We ran r2SCAN+rVV10 on cubic Nb$_{3}$Pt(111) grown on 1T-PtTe$_{2}$(0001) and found that its work of separation is 2.58 J m⁻², its smallest cross-interface atomic separation is 2.75 Å and its contact potential difference is -0.592 eV.

When a Sb$_{\mathrm{Te}}$ center in SnTe in Pnma, #62 (at the allowed chemical potentials that minimize its formation energy) is calculated with r2SCAN+rVV10 with HSE06 band edges, the formation energy in the +1 charge state with the Fermi level at the valence band maximum is 1.16 eV, the formation energy in the 0 charge state with the Fermi level at the valence band maximum is 0.62 eV and the formation energy in the -1 charge state with the Fermi level at the valence band maximum is 0.63 eV.

We ran r²SCAN on a-Co$_{21}$Fe$_{57}$Mo$_{10}$Ta$_{12}$ (remark: a learned potential made the glass) and found that its harmonic c$_{V}$ at 100 K is 0.191 kJ/(kg K), its harmonic c$_{V}$ at 150 K is 0.251 kJ/(kg K), its harmonic c$_{V}$ at 200 K is 0.280 kJ/(kg K), its harmonic c$_{V}$ at 250 K is 0.296 kJ/(kg K), its harmonic c$_{V}$ at room temperature is 0.306 kJ/(kg K) and its harmonic c$_{V}$ at 400 K is 0.315 kJ/(kg K).

We ran HSE06 on Al on Ti's site next to F on O's site in anatase TiO2 in I41/amd (remark: the host may rearrange around Al_Ti(+1)) and found that its binding energy of the complex (positive if bound) for Fermi level at the host's own trapped hole's level is 0.03 eV.

We ran r2SCAN+rVV10 on CsCuPuS3 in Cmcm and found that its elastic stiffness C44 is 16.4 GPa, its elastic stiffness C55 is 22.8 GPa and its elastic stiffness C66 is 18.0 GPa.

When a V$_{\mathrm{Ag}}$ center in Ag$_{2}$Ga$_{2}$TeS$_{3}$ in C2, #5 is calculated with r2SCAN with HSE06 band edges (remark: further charges may be stable), the acceptor ionization energy (−/0) is 0.23 eV and the (−/0) charge transition level below the CBM is 1.68 eV.

We ran r2SCAN+rVV10 on C4H12Cu3N20 in P-1 and found that its magnetization is 0.088 T.

When CrB$_{4}$ in Immm, #71 ((001) biaxial strain, ε = +1.6%) is calculated with PET-OMAD-S (machine-learned potential), the lowest q = 0 optical phonon frequency ν$_{opt}$ (minus sign if imaginary) is 408.5 cm^-1.

When Ba$_{3}$MgRh$_{2}$O$_{9}$ in P6$_{3}$/mmc, #194 is calculated with r²SCAN, the Ba-projected ⟨ω$_{ph}$⟩ is 96 cm^-1, the Mg-projected ⟨ω$_{ph}$⟩ is 303 cm^-1, the Rh-projected ⟨ω$_{ph}$⟩ is 261 cm^-1 and the O-projected ⟨ω$_{ph}$⟩ is 382 cm^-1.

We ran r²SCAN on a neutral V$_{\mathrm{Zn}}$ center in scheelite-type SrZnF$_{4}$ (zinc chemical potential at its upper limit) and found that its formation energy E$_{f}$ is 9.05 eV.

We ran r2SCAN with HSE06 band edges on Ge vacancy in Cu2CdGeTe2S2 in C2 and found that its (+/2+) charge transition level above the VBM is 0.42 eV and its (+/2+) charge transition level below the CBM is 0.63 eV.

When TlInSe2 (I4/mcm) is measured, the band gap is 1.21 eV (single crystal, indirect). We ran HSE06 on tetragonal TlInSe$_{2}$ and found that its calculated band-gap energy is 1.21 eV.

When NbC (Fm-3m) is measured, the superconducting temperature is 10.1 K (NaCl type). When rock-salt NbC is calculated with isotropic Eliashberg theory in PBEsol, the isotropic Eliashberg T$_{c}$ is 11.3 K.

We ran r2SCAN+rVV10 on non-crystalline Y$_{2}$O$_{3}$-HfO$_{2}$-Al$_{2}$O$_{3}$-La$_{2}$O$_{3}$ (22.7 mol% Y$_{2}$O$_{3}$, 19.5 mol% Al$_{2}$O$_{3}$ and 14.1 mol% La$_{2}$O$_{3}$, balance HfO$_{2}$) (remark: a learned potential made the glass) and found that its average Born effective charge of Al is 2.74 e, its average Born effective charge of Hf is 4.73 e, its average Born effective charge of La is 4.13 e, its average Born effective charge of O is -2.34 e and its average Born effective charge of Y is 3.75 e.

When R-3m Bi(01-12) on P3221 SiO2(01-11) is calculated with r2SCAN+rVV10, the smallest cross-interface atomic separation is 2.15 Å and the interface dipole potential is -1.04 eV.

When Cr$_{2}$TiO$_{5}$ in C2/c, #15 is calculated with r2SCAN+U, the bulk modulus B is 204 GPa.

We ran r2SCAN with HSE06 band edges on a N$_{\mathrm{S}}$ center in wurtz-kesterite Cu$_{2}$ZnSiS$_{4}$ (2a position with (x, y, z) = (0.16, 0.17, 0.5)) (remark: further charges may be stable) and found that its number of singly occupied orbitals in the 0 charge state is 1 and its number of singly occupied orbitals in the -1 charge state is 0.00.

When LaPtCu in P63/mmc is calculated with r²SCAN, the elastic stiffness C11 is 144 GPa, the elastic stiffness C12 is 122 GPa, the elastic stiffness C13 is 68.8 GPa, the elastic stiffness C33 is 101 GPa and the elastic stiffness C44 is 21.5 GPa.

We ran r²SCAN on TiTaNbMo$_{6}$ in P312, #149 ((0001) biaxial strain, ε = -0.75%) and found that its strain along the (0001) plane normal is 0.934 %.

We ran r²SCAN on CoAl5 in I4/mcm and found that its minimum cobalt–aluminum bond distance d$_{min}$ is 2.37 Å.

When a V$_{\mathrm{F}}$ center in ZnPdF$_{6}$ in R$\bar{3}$, #148 (at the allowed chemical potentials that minimize its formation energy) is calculated with r2SCAN with HSE06 band edges, the formation energy with the Fermi level at midgap is 1.21 eV.

When conduction electrons in HfZr$_{3}$O$_{8}$ in P$\bar{1}$, #2 is calculated with HSE06 + spin-orbit coupling, the max. power factor/τ (T = 300 K) is 8.1 ×10¹⁰ W/(m K² s), the max. power factor/τ (T = 600 K) is 18 ×10¹⁰ W/(m K² s) and the max. power factor/τ (T = 900 K) is 28 ×10¹⁰ W/(m K² s).

We ran r2SCAN with HSE06 band edges on a Bi$_{\mathrm{i}}$ center in antiperovskite Ca$_{3}$BiN and found that its ZPL (e⁻ capture at q = 0) is 0.85 eV, its Franck–Condon shift for electron capture at charge 0 is 0.31 eV, its average phonon energy ⟨ħω⟩ for electron trapping at a defect of charge 0 is 39 meV, its lower-bound estimate of the Huang–Rhys parameter S for electron trapping in charge state 0 is 7.9, its classical NMP barrier (e⁻ capture, initial charge state 0) is 0.24 eV and its peak emission energy E$_{em}$ for electron capture at charge 0 (if radiative) is 0.54 eV.

When CsRu(SO$_{4}$)$_{2}$ in C2/m, #12 is calculated with r²SCAN, the minimum sulfur–oxygen bond distance d$_{min}$ is 1.45 Å, the minimum ruthenium–oxygen bond distance d$_{min}$ is 2.03 Å and the minimum cesium–oxygen bond distance d$_{min}$ is 3.14 Å.